Computed values

Calculations on wolframite InNbO$_4$ with r2SCANh yield a cell volume V (Z = 2) of 143.8 Å³. With DFT (r2SCAN), we obtain for La$_2$O(CN$_2$)$_2$ [C2/c] a cell volume V of 500.8 Å³, a number of formula units Z of 4 and a volume per atom of 13.91 Å³.